DFT results

Compound; Symmetry; Theory; Unit-cell volume (Z = 1) [Å³]
trigonal Al2YSi2; P-3m1, no. 164; r2SCAN+rVV10; 99.35